We ran r²SCAN on VMnSi4 [C2/m] and found that its magnetic Curie temperature is 191 K, its magnetic ordering temperature in the mean-field approximation is 321 K, its paramagnetic Curie temperature θp is 321 K and its energy width of the spin-wave spectrum is 529 meV. When SrLaMnFeO6 [Cm] is calculated with r²SCAN+U, the magnetic Curie temperature is 159 K, the magnetic ordering temperature in the mean-field approximation is 313 K, the paramagnetic Curie temperature θp is 244 K and the energy width of the spin-wave spectrum is 114 meV. When hexagonal RbNiF3 [P63/mmc] is calculated with r²SCAN+U, the magnetic Curie temperature is 106 K, the magnetic ordering temperature in the mean-field approximation is 181 K, the paramagnetic Curie temperature θp is -165 K, the energy width of the spin-wave spectrum is 64 meV, the spin-wave stiffness constant D is 248 meV Å² and the micromagnetic exchange constant is 0.94 pJ/m. Experiment gives it a Curie temperature of 145 K (6H) and a Curie-Weiss temperature of -300 K (6H, Curie-Weiss susceptibility fit). We ran r²SCAN on CoCuSb [P4/nmm] and found that its magnetic Curie temperature is 553 K, its magnetic ordering temperature in the mean-field approximation is 796 K, its paramagnetic Curie temperature θp is 796 K and its energy width of the spin-wave spectrum is 555 meV. When Li4CuMn3(PO4)4 [Pm] is calculated with r²SCAN+U, the magnetic Curie temperature is 41 K, the magnetic ordering temperature in the mean-field approximation is 84 K, the paramagnetic Curie temperature θp is -52 K, the energy width of the spin-wave spectrum is 56 meV, the spin-wave stiffness constant D is 65 meV Å² and the micromagnetic exchange constant is 0.35 pJ/m. We ran r²SCAN on YNi4Pt [F-43m] and found that its magnetic Curie temperature is 284 K, its magnetic ordering temperature in the mean-field approximation is 390 K, its paramagnetic Curie temperature θp is 390 K and its energy width of the spin-wave spectrum is 593 meV. When PdPt [I4_1/amd] is calculated with r²SCAN, the magnetic Curie temperature is 427 K, the magnetic ordering temperature in the mean-field approximation is 541 K, the paramagnetic Curie temperature θp is 541 K and the energy width of the spin-wave spectrum is 963 meV. We ran r²SCAN+U on BaCrF6 [C2/m] and found that its magnetic Curie temperature is 4.0 K, its magnetic ordering temperature in the mean-field approximation is 5.5 K, its paramagnetic Curie temperature θp is 5.5 K, its energy width of the spin-wave spectrum is 2.7 meV, its spin-wave stiffness constant D is 5.6 meV Å² and its micromagnetic exchange constant is 0.04 pJ/m. We ran r²SCAN on YTiCo4 [F-43m] and found that its magnetic Curie temperature is 764 K, its magnetic ordering temperature in the mean-field approximation is 1110 K, its paramagnetic Curie temperature θp is 1110 K and its energy width of the spin-wave spectrum is 875 meV. When ordered V3Ge0.5Si0.5 [Pm-3] is calculated with r²SCAN, the magnetic Curie temperature is 11 K, the magnetic ordering temperature in the mean-field approximation is 21 K, the paramagnetic Curie temperature θp is 21 K and the energy width of the spin-wave spectrum is 93 meV. When CsCu2MoBr8 [C2/m] is calculated with r²SCAN, the magnetic Curie temperature is 198 K, the magnetic ordering temperature in the mean-field approximation is 324 K, the paramagnetic Curie temperature θp is -106 K and the energy width of the spin-wave spectrum is 200 meV. We ran r²SCAN+U+rVV10 on RbTl2VI6 [R3] and found that its magnetic Curie temperature is 7.4 K, its magnetic ordering temperature in the mean-field approximation is 9.4 K, its paramagnetic Curie temperature θp is 9.4 K and its energy width of the spin-wave spectrum is 3.3 meV.